DFT results

formula & symmetry & theory & result \\
\hline
MgFe2(PO4)2 & No. 15 & r2SCAN+U shifted to the HSE06 gap & static index of refraction (electronic only) 1.71; clamped-ion dielectric permittivity ε(∞) 2.92; n at 589 nm 1.73; birefringence in the long-wavelength limit 0.030; optical birefringence at 589 nm 0.033; Abbe value 50 \\
K2USb2Se6 & No. 12 & r2SCAN+rVV10 shifted to the HSE06 gap & static index of refraction (electronic only) 2.65; clamped-ion dielectric permittivity ε(∞) 7.03; n at 589 nm 2.90; birefringence in the long-wavelength limit 0.411; optical birefringence at 589 nm 0.587; photon energy hν at the 1 per micron onset of direct absorption 2.53 eV \\
Rb2C6O4Br2·2H2O & No. 14 & r2SCAN+rVV10 shifted to the HSE06 gap & static index of refraction (electronic only) 1.86; clamped-ion dielectric permittivity ε(∞) 3.45; n at 589 nm 2.00; birefringence in the long-wavelength limit 0.466; optical birefringence at 589 nm 0.598; photon energy hν at the 1 per micron onset of direct absorption 2.34 eV \\
Hg2SnSe4 & No. 82 & r2SCAN+rVV10 shifted to the HSE06 gap & static index of refraction (electronic only) 3.01; clamped-ion dielectric permittivity ε(∞) 9.07; n at 589 nm 3.33; birefringence in the long-wavelength limit 0.037; optical birefringence at 589 nm 0.001; photon energy hν at the 1 per micron onset of direct absorption 1.05 eV \\
LiIr(SO4)2 & No. 12 & r2SCAN shifted to the HSE06 gap & static index of refraction (electronic only) 1.80; clamped-ion dielectric permittivity ε(∞) 3.25; n at 589 nm 1.83; birefringence in the long-wavelength limit 0.030; optical birefringence at 589 nm 0.034; Abbe value 45 \\
Tl2PdCr2S6 & No. 12 & r2SCAN shifted to the HSE06 gap & static index of refraction (electronic only) 3.53; clamped-ion dielectric permittivity ε(∞) 12.5; n at 589 nm 3.31; birefringence in the long-wavelength limit 0.338; optical birefringence at 589 nm 1.079; photon energy hν at the 1 per micron onset of direct absorption 1.07 eV \\
RbCeZnTe3 & No. 63 & r2SCAN+rVV10 shifted to the HSE06 gap & static index of refraction (electronic only) 2.37; clamped-ion dielectric permittivity ε(∞) 5.62; n at 589 nm 2.52; birefringence in the long-wavelength limit 0.132; optical birefringence at 589 nm 0.173; photon energy hν at the 1 per micron onset of direct absorption 2.98 eV \\
Na5NpTe4 & No. 71 & r2SCAN+rVV10 shifted to the HSE06 gap & static index of refraction (electronic only) 2.21; clamped-ion dielectric permittivity ε(∞) 4.90; n at 589 nm 2.41; birefringence in the long-wavelength limit 0.120; optical birefringence at 589 nm 0.227; photon energy hν at the 1 per micron onset of direct absorption 2.60 eV \\
BaSrSiO4 & No. 19 & r2SCAN shifted to the HSE06 gap & static index of refraction (electronic only) 1.77; clamped-ion dielectric permittivity ε(∞) 3.14; n at 589 nm 1.79; birefringence in the long-wavelength limit 0.023; optical birefringence at 589 nm 0.024; Abbe value 56 \\
C14H12Cl2OS & P1 & r2SCAN+rVV10 shifted to the HSE06 gap & static index of refraction (electronic only) 1.79; clamped-ion dielectric permittivity ε(∞) 3.21; n at 589 nm 1.84; birefringence in the long-wavelength limit 0.131; optical birefringence at 589 nm 0.150; Abbe value 25 \\
Ta2Se9 & No. 15 & r2SCAN+rVV10 shifted to the HSE06 gap & static index of refraction (electronic only) 3.09; clamped-ion dielectric permittivity ε(∞) 9.52; n at 589 nm 3.69; birefringence in the long-wavelength limit 0.572; optical birefringence at 589 nm 1.769; photon energy hν at the 1 per micron onset of direct absorption 1.18 eV \\
Pr2Ta2O7Cl2 & No. 12 & r2SCAN shifted to the HSE06 gap & static index of refraction (electronic only) 2.08; clamped-ion dielectric permittivity ε(∞) 4.31; n at 589 nm 2.12; birefringence in the long-wavelength limit 0.027; optical birefringence at 589 nm 0.034; Abbe value 35 \\
C13H15ClO & P-1 & r2SCAN+rVV10 shifted to the HSE06 gap & static index of refraction (electronic only) 1.79; clamped-ion dielectric permittivity ε(∞) 3.21; n at 589 nm 1.87; birefringence in the long-wavelength limit 0.497; optical birefringence at 589 nm 0.641; photon energy hν at the 1 per micron onset of direct absorption 3.52 eV \\
Ba3Sb2O & No. 55 & r2SCAN+rVV10 shifted to the HSE06 gap & static index of refraction (electronic only) 2.84; clamped-ion dielectric permittivity ε(∞) 8.06; n at 589 nm 3.06; birefringence in the long-wavelength limit 0.318; optical birefringence at 589 nm 0.408; photon energy hν at the 1 per micron onset of direct absorption 1.26 eV \\
Ho3Tm5N8 & R-3m & r2SCAN shifted to the HSE06 gap & static index of refraction (electronic only) 2.98; clamped-ion dielectric permittivity ε(∞) 8.85; n at 589 nm 3.00; birefringence in the long-wavelength limit 0.001; optical birefringence at 589 nm 0.002; photon energy hν at the 1 per micron onset of direct absorption 1.36 eV \\
Rb2K5Au3O2 & No. 139 & r2SCAN shifted to the HSE06 gap & static index of refraction (electronic only) 2.03; clamped-ion dielectric permittivity ε(∞) 4.10; n at 589 nm 2.23; birefringence in the long-wavelength limit 0.078; optical birefringence at 589 nm 0.180; photon energy hν at the 1 per micron onset of direct absorption 1.60 eV \\
Bi2OSF2 & No. 26 & r2SCAN+rVV10 shifted to the HSE06 gap & static index of refraction (electronic only) 2.45; clamped-ion dielectric permittivity ε(∞) 6.01; n at 589 nm 2.58; birefringence in the long-wavelength limit 0.150; optical birefringence at 589 nm 0.178; Abbe value 15 \\
CsNaAl2Cl8 & No. 148 & r2SCAN+rVV10 shifted to the HSE06 gap & static index of refraction (electronic only) 1.64; clamped-ion dielectric permittivity ε(∞) 2.67; n at 589 nm 1.65; birefringence in the long-wavelength limit 0.004; optical birefringence at 589 nm 0.005; Abbe value 53 \\
K4MgH6 & P4/mnc & r2SCAN shifted to the HSE06 gap & static index of refraction (electronic only) 1.62; clamped-ion dielectric permittivity ε(∞) 2.61; n at 589 nm 1.66; birefringence in the long-wavelength limit 0.010; optical birefringence at 589 nm 0.011; Abbe value 19 \\
LaRuF6 & No. 225 & r2SCAN shifted to the HSE06 gap & static index of refraction (electronic only) 1.48; clamped-ion dielectric permittivity ε(∞) 2.20; n at 589 nm 1.50; photon energy hν at the 1 per micron onset of direct absorption 4.16 eV; calculated absorption edge offset above E_g 1.48 eV; photon energy hν at the 10 per micron onset of direct absorption 5.40 eV \\
C15H19ClN2OS & P-1 & r2SCAN+rVV10 shifted to the HSE06 gap & static index of refraction (electronic only) 1.75; clamped-ion dielectric permittivity ε(∞) 3.07; n at 589 nm 1.80; birefringence in the long-wavelength limit 0.165; optical birefringence at 589 nm 0.186; Abbe value 22 \\
scheelite-type KTcO4 & No. 88 & r2SCAN shifted to the HSE06 gap & static index of refraction (electronic only) 1.92; clamped-ion dielectric permittivity ε(∞) 3.68; n at 589 nm 1.98; birefringence in the long-wavelength limit 0.007; optical birefringence at 589 nm 0.006; Abbe value 22 \\
Cs2(OH)F & No. 11 & r2SCAN shifted to the HSE06 gap & static index of refraction (electronic only) 1.56; clamped-ion dielectric permittivity ε(∞) 2.43; n at 589 nm 1.57; birefringence in the long-wavelength limit 0.008; optical birefringence at 589 nm 0.007; Abbe value 58 \\
BaZnOS & No. 29 & r2SCAN shifted to the HSE06 gap & static index of refraction (electronic only) 2.09; clamped-ion dielectric permittivity ε(∞) 4.38; n at 589 nm 2.17; birefringence in the long-wavelength limit 0.050; optical birefringence at 589 nm 0.066; Abbe value 17 \\